Calculated properties

EV93 predicts that CBr4 (C2/c) (at 8 GPa) has an electron effective mass m* of 1.44 m_e.
r2SCAN gives Cs<sub>2</sub>GeTe<sub>3</sub>O<sub>12</sub> (No. 166) an electron effective mass m* of 0.28 m_e.
HSE06 predicts that KGaSe2 (I-42d) has an electron effective mass m* of 0.29 m_e.
r²SCAN+rVV10 predicts that Rb<sub>3</sub>MgGe<sub>2</sub>Br<sub>9</sub> (No. 164) has an electron effective mass m* of 0.30 m_e.
r2SCAN predicts that Ra<sub>2</sub>LuAsO<sub>6</sub> (No. 225) has an electron effective mass m* of 0.36 m_e.
HSE06 predicts that Zn<sub>4</sub>Se<sub>2</sub>STe (No. 6) has an electron effective mass m* of 0.16 m_e.
r²SCAN+rVV10 gives Ba<sub>8</sub>Sb<sub>5</sub>I (No. 82) an electron effective mass m* of 0.63 m_e.
r²SCAN+rVV10 predicts that KGaBr4 (R3c) has an electron effective mass m* of 0.62 m_e.
r²SCAN+rVV10 predicts that C28H30N4O4 (P-1) has an electron effective mass m* of 2.80 m_e.
r²SCAN+U gives Cu<sub>3</sub>CoF<sub>8</sub> (No. 1) an electron effective mass m* of 7.80 m_e.
r2SCAN gives Cu3PS4 (Pmn21) an electron effective mass m* of 0.85 m_e.
r2SCAN predicts that LiGaS<sub>2</sub> (No. 122) has an electron effective mass m* of 0.37 m_e.
r²SCAN+rVV10 gives PbBi2Te2Se2 (R-3m) an electron effective mass m* of 0.15 m_e.
r2SCAN predicts that Na2ErYS4 (P2/m) has an electron effective mass m* of 0.59 m_e.
r2SCAN predicts that PuK2RbO5 (Immm) has an electron effective mass m* of 5.70 m_e.
r2SCAN gives SrPtF<sub>6</sub> (No. 148) an electron effective mass m* of 4.90 m_e.